{"compound": "RbCa23Zr3TaO32", "space_group": "Amm2", "method": "r2SCAN0", "conventional cell volume (Z = 2) [Å³]": 1746, "volume per atom [Å³]": 14.55}
{"compound": "SnGe3Si8", "space_group": "P3m1", "method": "GFN1-xTB (tight binding)", "unit cell volume [Å³]": 279.5, "number of formula units Z": 1, "volume per atom [Å³]": 23.29}
{"compound": "MgNi2O4", "space_group": "I41/amd", "method": "r2SCAN+U", "cell volume V (28 atoms) [Å³]": 278.9}
{"compound": "SnGeP2", "space_group": "I-42d", "method": "r2SCAN", "volume of the unit cell (16 atoms) [Å³]": 364.1}
{"compound": "Al2Si2S5O", "space_group": "Cm", "method": "r2SCAN", "unit cell volume [Å³]": 351.5, "number of formula units Z": 2, "volume per atom [Å³]": 17.58}
{"compound": "InGaAsSb", "space_group": "Pmm2", "method": "PBE+D3(BJ)", "cell volume [Å³]": 114.6, "number of atoms in the cell": 4, "volume per atom [Å³]": 28.64}
{"compound": "Co2FeB2", "space_group": "P4/mbm", "method": "PBEsol", "cell volume (10 atoms) [Å³]": 81.90, "volume per atom [Å³]": 8.190}
{"compound": "Sr2Ga", "space_group": "Pnma", "method": "r2SCAN+rVV10", "unit cell volume [Å³]": 472.0, "number of atoms in the cell": 12}
{"compound": "LiH4BiO4", "space_group": "P2/m", "method": "PBE+D3(BJ)", "conventional cell volume [Å³]": 98.21, "number of formula units Z": 1}
{"compound": "Cd5Te4S", "space_group": "Imm2", "method": "r2SCAN+rVV10", "conventional cell volume [Å³]": 648.6, "number of atoms in the cell": 20}
{"compound": "cubic TlMnCl3", "method": "r2SCAN+D3", "remark": "D3 may have made this false", "cell volume [Å³]": 125.9, "number of formula units Z": 1}
{"compound": "FeB-type TiSi", "method": "MACE-MPA-0 (machine-learned potential)", "unit cell volume [Å³]": 117.8, "number of formula units Z": 4}